formula & space group & functional & net moment m per formula unit [Bohr magnetons] \\
\hline
FePt2Ni & P4/mmm & r²SCAN & 5.21 \\